First-principles data

Task: estimate the DFT (r2SCAN) result for HgSbAs in P3m1.
Answer: unit cell volume (3 atoms) 82.27 Å³ and volume per atom 27.42 Å³

Q: What does DFT (PBEsol) give for Zn$_2$CdBe$_2$Se$_5$ in R3m?
A: The volume of the unit cell (hexagonal axes, Z = 3) is 634.5 Å³.

Q: What does DFT (PBE) give for Cu2AlGaS4 in I-4?
A: The volume of the conventional unit cell is 303.6 Å³, the number of atoms in the cell is 16 and the volume per atom is 18.97 Å³.

Q: What does DFT (r2SCAN) give for CaH$_2$GeO$_4$ in I$\bar{4}$2d?
A: The unit cell volume (Z = 4) is 327.0 Å³ and the volume per atom is 10.22 Å³.

Task: estimate the DFT (r2SCAN) result for Zn$_2$Ag$_4$Y in I4/mmm.
Answer: unit cell volume (Z = 2) 253.0 Å³ and volume per atom 18.07 Å³

Task: estimate the GFN1-xTB (tight binding) result for alpha-Ti in P6$_3$/mmc.
Answer: cell volume V (2 atoms) 36.59 Å³

Task: estimate the DFT (PBEsol) result for Zn$_4$Ca$_2$S$_5$Se in P3m1.
Answer: unit cell volume 275.4 Å³ and number of formula units Z 1

Task: estimate the r2SCAN+SOC result for Pd$_4$W in R$\bar{3}$m.
Answer: cell volume (hexagonal axes, 15 atoms) 225.8 Å³

Task: estimate the PET-OMAD-S (machine-learned potential) result for Zr$_2$Pd$_{12}$GeSi$_3$ in P$\bar{6}$.
Answer: unit cell volume 265.4 Å³ and number of formula units Z 1

Q: What does PET-MAD-S 1.6 (machine-learned potential) give for rutile-type TaO$_2$?
A: The unit cell volume (Z = 2) is 70.03 Å³.

Task: estimate the DFT (LDA) result for NbTaP$_2$ in C2.
Answer: volume of the conventional unit cell 366.5 Å³ and number of formula units Z 6

Task: estimate the PBE+U result for AgCo$_3$Li$_3$O$_6$ in P1.
Answer: unit cell volume (Z = 2) 307.1 Å³ and volume per atom 11.81 Å³